Computed values

Formula & Symmetry & Functional & Result \\
\hline
Zr4Co4Ge7 & I4/mmm & r²SCAN & elastic constant (C11) 320 GPa; elastic constant (C12) 101 GPa; elastic constant (C13) 73.4 GPa; elastic constant (C44) 87.5 GPa; elastic constant (C66) 114 GPa \\
ScHfIr2 & I4/mmm & r²SCAN & elastic constant (C11) 292 GPa; elastic constant (C12) 148 GPa; elastic constant (C13) 164 GPa; elastic constant (C33) 287 GPa; elastic constant (C44) 85.3 GPa; elastic constant (C66) 102 GPa \\